Crystal; Symmetry; Method; Spectral width of the hyperbolic regime [eV]; Mean imaginary dielectric constant ε₂ due to interband transitions at wavelengths of 800 to 2500 nm
SrPd2GeSi; P4/nmm; r2SCAN; 0.00; 40
La2Au6Sn; P-3m1; r2SCAN; 0.00; 50
YRh2In; P4/mmm; r2SCAN; 0.00; 35
Ag4SnTe5; I4/m; r²SCAN+rVV10; 0.00; 26
YZrPd4Al2; P-6m2; r2SCAN; 0.00; 26
ZrNi5Al4; P4/mmm; r2SCAN; 0.00; 18
BaCo2Ga9; P6/mmm; r2SCAN; 0.00; 24
MgAg4Sb; C2/m; r2SCAN; 0.00; 50
CaAuAl4; Cmcm; r2SCAN; 0.00; 40
CrPt2Zn; I4/mmm; r2SCAN; 0.00; 33
EuRh3B2; P6/mmm; r2SCAN; 0.00; 29
YScCu4; Immm; r2SCAN; 0.00; 45
PdCu2Zn8; Imm2; r2SCAN; 0.00; 42
Sr6PdZn5; Cmmm; r2SCAN; 0.00; 21
Au5Al3; P4/mmm; r2SCAN; 0.00; 38
BaRh2Si2; I4/mmm; r2SCAN; 0.00; 22